First-principles data

PET-MAD-S 1.6 (machine-learned potential) gives ordered Al0.5Ga0.5F3 (space group R-3, No. 148) a unit-cell volume (hexagonal axes) of 264.5 Å³ and a number of atoms in the cell of 24.

GGA-PBEsol predicts that Au2 In1 Mg3 (space group P4/mmm, No. 123) has a unit cell volume of 114.7 Å³ and a number of atoms in the cell of 6.

r2SCAN meta-GGA gives VCoSi (space group P63/mmc) a cell volume of 69.37 Å³ and a number of atoms in the cell of 6.

optB88-vdW gives Au1 Pb1 Sb1 (space group F-43m, No. 216) a unit-cell volume (Z = 4) of 345.7 Å³ and a volume per atom of 28.81 Å³.

r2SCAN+D3(BJ) predicts that C10H8N2 (space group P21/c, No. 14) has a unit-cell volume of 405.8 Å³ and a number of formula units Z of 2.

SCAN+rVV10 predicts that ZrRhPtAu (space group Pmmm) has a volume of the conventional unit cell (Z = 1) of 63.63 Å³ and a volume per atom of 15.91 Å³.

GGA-PBE gives Ir3 Pb2 Se2 (space group R-3m, No. 166) a cell volume (hexagonal axes, Z = 3) of 448.7 Å³ and a volume per atom of 21.37 Å³.

r2SCAN+rVV10 predicts that I6 Mn1 Zn2 (space group P-31m, No. 162) has a cell volume of 291.6 Å³ and a number of atoms in the cell of 9.

HSE06 hybrid DFT predicts that RbKSb2S4 (space group C2) has a conventional cell volume (16 atoms) of 516.2 Å³ and a volume per atom of 32.26 Å³.

PBE+D3(BJ) gives Bi3 Sb1 Te6 (space group C2/m, No. 12) a unit cell volume (40 atoms) of 1324 Å³.

r2SCAN+U predicts that CeNb2O6 (space group Pmma) has a cell volume V (18 atoms) of 247.1 Å³.

r2SCAN meta-GGA predicts that Ca1 Pt2 Zn4 (space group I4/mmm, No. 139) has a cell volume (14 atoms) of 225.1 Å³ and a volume per atom of 16.08 Å³.

r2SCAN meta-GGA gives B2 PbS a volume of the unit cell of 48.12 Å³, a number of atoms in the cell of 2 and a volume per atom of 24.06 Å³.

DFT-LDA predicts that Al1 N6 Sc2 Y3 (space group P2/m, No. 10) has a conventional cell volume (Z = 1) of 144.1 Å³.

PET-MAD-S 1.6 (machine-learned potential) gives Ba1 O8 Pb1 W2 (space group I-4, No. 82) a cell volume (24 atoms) of 381.2 Å³.

r2SCAN meta-GGA gives Pd13 Te3 (space group Fd-3m, No. 227) a conventional cell volume of 2092 Å³ and a number of formula units Z of 8.